monoclinic Ca3YZr2N6 [C2/m, no. 12] | DFT-r2SCAN | elastic tensor component C44 88.6 GPa | elastic tensor component C55 89.6 GPa | elastic tensor component C66 110 GPa | elastic tensor component C15 -2.8 GPa | elastic tensor component C25 2.9 GPa | elastic tensor component C35 -0.1 GPa
monoclinic BaYF5 [C2/c, no. 15] | DFT-r2SCAN | E_hull 8 meV per atom | E_coh 5.89 eV per atom | theoretical density 5.09 g/cm^3
BaNiIrZn [R3m] | DFT-r2SCAN | modulus of the nickel nuclear quadrupole coupling e²Qq/h 21.9 MHz | highest zero-field quadrupole resonance frequency of the Ni nuclei 11.0 MHz | principal EFG component V_zz at the Zn site 11.2 ×10²¹ V/m² | quadrupole asymmetry parameter for zinc 0.00 | modulus of the zinc nuclear quadrupole coupling e²Qq/h 33.1 MHz | highest zero-field quadrupole resonance frequency of the Zn nuclei 9.94 MHz
orthorhombic CsSmSiS4 [P212121, no. 19], missing silicon atom, in the growth that favours it most | r2SCAN+rVV10 with HSE06 band edges | formation energy at the VBM for charge state +2 -0.77 eV | formation energy at the VBM for charge state +1 0.59 eV | formation energy at the VBM for charge state 0 1.55 eV | formation energy at the VBM for charge state -1 4.02 eV | formation energy at the VBM for charge state -2 6.03 eV | formation energy at the VBM for charge state -3 9.61 eV
BaMn2(PO4)2 [R-3], at 600 K | r2SCAN+U | κ_lat 1.4 W m⁻¹ K⁻¹ | lattice thermal conductivity κ_l in the absence of isotopic disorder 1.4 W m⁻¹ K⁻¹ | κ_L at 100 nm grain size 1.3 W m⁻¹ K⁻¹ | lattice component of thermal diffusivity 0.48 mm²/s | volumetric heat capacity at constant volume 2.89 MJ/(m³ K) | C_v-weighted anharmonic phonon linewidth as % of frequency 5.5
tetragonal Sr2Rh4CuSn3 [P-4m2, no. 115] | DFT-r2SCAN | K_0 102 GPa
a-As-S-Ge (32 at.% S and 19 at.% Ge, balance As) | r2SCAN+rVV10 (remark: a learned potential made the glass; this method failed its lab check; its conductivities tend to be low) | 600 K thermal conductivity by the Allen-Feldman (AF) method 0.181 W m⁻¹ K⁻¹
tetragonal YRh2In [P4/mmm, no. 123] | DFT-r2SCAN | Y 4d PDOS at E_F (states/eV/Y atom) 0.44 | Rh 4d PDOS at E_F (states/eV/Rh atom) 0.54 | In 5s PDOS at E_F (states/eV/In atom) 0.025 | In 5p PDOS at E_F (states/eV/In atom) 0.29